First-principles data

With r²SCAN+rVV10, we obtain for MoC(101̄0) on top of BaSnO₃(100) (remark: this method failed a lab check: work of separation) an interface separation energy of 1.86 J/m².